Computed values

- As₂OSeS (P1): GGA-PBEsol (remark: doubtful: the cells may differ in a second way, such as a distortion that only some of them made, so their differences needn't come from the stated change) calculated bandgap energy 0.84 eV
- BeGeN2 (Pna21), N vacancy, site 4a at 0.07 0.12 0.37, in equilibrium with the phases into which the crystal would decompose: r2SCAN with HSE06 band edges (remark: further charges may be stable) formation energy ΔE$_f$ with the Fermi level at the center of the bandgap 2.24 eV